Simulation summary

Compound	Space group	System	Method	Remark	E_surf [J/m²]
DyIrSi3	I4mm	(101) surface	r2SCAN meta-GGA	-	1.39
PtPdGe2	Pmc21	(010) surface, 18.4 Å film	PET-OMat-S (machine-learned potential)	-	1.35
V2C (10-10) surface	P-3m1, No. 164	12.4 Å thin film	PET-OMat-S (machine-learned potential)	-	3.16
rock-salt CsCl (001) surface	Fm-3m, No. 225	13.8 Å thin film	DFT (PBEsol)	-	0.10
La3Mg3Ni2Ag (11-20) surface	P-62m, No. 189	another termination, nonmagnetic calculation	r2SCAN meta-GGA	-	0.91
HfNbC2 (11-20) surface	P-6m2, No. 187	6.4 Å thin film	DFT (PBE)	-	3.29
CsTh4As5 (0001) surface	R-3m, No. 166	alternate slab termination	DFT (PBE)	-	0.63
FeCoNi2 (110) surface	Pmmm, No. 47	8.0 Å thin film	DFT-LDA	doubtful: it includes the strain energy of another functional's geometry	2.98
LaLuCu2	Fm-3m	(110) surface	r2SCAN meta-GGA	-	0.95
La2CuGaSi	Imm2	(001) surface	r2SCAN meta-GGA	-	0.81
rock-salt ScAs (100) surface	Fm-3m, No. 225	-	r2SCAN+rVV10	-	0.91
CeB2 (10-11) surface	P6/mmm, No. 191	-	DFT (PBE)	-	1.56